Computed values

copper magnesium tin telluride (Cu2MgSnTe4) (No. 31) was studied in r2SCAN+rVV10, where its principal EFG component V_zz at the Cu site equals -1.43 ×10²¹ V/m², its asymmetry parameter of the electric field gradient at Cu equals 0.57, its magnitude of e²qQ/h at the Cu site equals 7.62 MHz, its highest ν_NQR(Cu) equals 4.01 MHz, its principal EFG component V_zz at the Mg site equals -0.135 ×10²¹ V/m² and its asymmetry parameter of the electric field gradient at Mg equals 0.61.
LaSb3 (C2/m) was studied in r2SCAN+rVV10, where its principal EFG component V_zz at the La site equals -2.73 ×10²¹ V/m², its asymmetry parameter of the electric field gradient at La equals 0.46, its magnitude of e²qQ/h at the La site equals 13.6 MHz and its highest ν_NQR(La) equals 2.85 MHz.
scandium gold phosphide (ScAuP2) (No. 129) was studied in r2SCAN, where its principal EFG component V_zz at the Sc site equals 1.77 ×10²¹ V/m², its asymmetry parameter of the electric field gradient at Sc equals 0.00, its magnitude of e²qQ/h at the Sc site equals 9.41 MHz and its highest ν_NQR(Sc) equals 2.02 MHz.
Within r2SCAN+rVV10, C10H8Br2Cl2CuN2 (P21/c) is found to have a principal EFG component V_zz at the N site of -5.47 ×10²¹ V/m², an asymmetry parameter of the electric field gradient at N of 0.16, a magnitude of e²qQ/h at the N site of 2.71 MHz, a highest ν_NQR(N) of 2.13 MHz, a principal EFG component V_zz at the Cu site of -4.04 ×10²¹ V/m² and an asymmetry parameter of the electric field gradient at Cu of 0.22.
Within r2SCAN+rVV10, Tl2PbSiO4 (No. 31) is found to have a principal EFG component V_zz at the Tl site of -20.6 ×10²¹ V/m², an asymmetry parameter of the electric field gradient at Tl of 0.36, a principal EFG component V_zz at the Pb site of -23.8 ×10²¹ V/m², an asymmetry parameter of the electric field gradient at Pb of 0.10, a principal EFG component V_zz at the Si site of -1.97 ×10²¹ V/m² and an asymmetry parameter of the electric field gradient at Si of 0.90.
Sc4CoAu intermetallic (No. 15) was studied in r2SCAN, where its principal EFG component V_zz at the Co site equals 8.24 ×10²¹ V/m², its asymmetry parameter of the electric field gradient at Co equals 0.67, its magnitude of e²qQ/h at the Co site equals 83.7 MHz and its highest ν_NQR(Co) equals 17.1 MHz.
Within r2SCAN, manganese iron iridium germanide (MnFeIrGe) (No. 31) is found to have a principal EFG component V_zz at the Mn site of 1.08 ×10²¹ V/m², an asymmetry parameter of the electric field gradient at Mn of 0.42, a magnitude of e²qQ/h at the Mn site of 8.59 MHz, a highest ν_NQR(Mn) of 2.50 MHz, a principal EFG component V_zz at the Fe site of 5.24 ×10²¹ V/m² and an asymmetry parameter of the electric field gradient at Fe of 0.17.
calcium platinum phosphide (Ca6PtP2) (No. 189) was studied in r2SCAN+rVV10, where its principal EFG component V_zz at the P site equals 1.40 ×10²¹ V/m² and its asymmetry parameter of the electric field gradient at P equals 0.00.
Sc9MgIn2 intermetallic (No. 123) was studied in r2SCAN, where its principal EFG component V_zz at the Mg site equals -0.46 ×10²¹ V/m², its asymmetry parameter of the electric field gradient at Mg equals 0.00, its magnitude of e²qQ/h at the Mg site equals 2.20 MHz, its highest ν_NQR(Mg) equals 0.660 MHz, its principal EFG component V_zz at the In site equals 0.83 ×10²¹ V/m² and its asymmetry parameter of the electric field gradient at In equals 0.00.
calcium tantalum niobium oxide (CaTaNbO6) (No. 163) was studied in r2SCAN, where its principal EFG component V_zz at the Ca site equals -0.07 ×10²¹ V/m², its asymmetry parameter of the electric field gradient at Ca equals 0.00, its magnitude of e²qQ/h at the Ca site equals 0.069 MHz, its highest ν_NQR(Ca) equals 0.015 MHz, its principal EFG component V_zz at the Ta site equals 8.02 ×10²¹ V/m² and its asymmetry parameter of the electric field gradient at Ta equals 0.00.
Within r2SCAN, Sr2CaAl9 intermetallic (No. 166) is found to have a principal EFG component V_zz at the Sr site of -0.32 ×10²¹ V/m², an asymmetry parameter of the electric field gradient at Sr of 0.00, a magnitude of e²qQ/h at the Sr site of 2.33 MHz, a highest ν_NQR(Sr) of 0.388 MHz, a principal EFG component V_zz at the Ca site of 0.87 ×10²¹ V/m² and an asymmetry parameter of the electric field gradient at Ca of 0.00.
Ba2InBi2 intermetallic (No. 36) was studied in r2SCAN+rVV10, where its principal EFG component V_zz at the In site equals 4.64 ×10²¹ V/m², its asymmetry parameter of the electric field gradient at In equals 0.23, its magnitude of e²qQ/h at the In site equals 86.6 MHz and its highest ν_NQR(In) equals 14.4 MHz.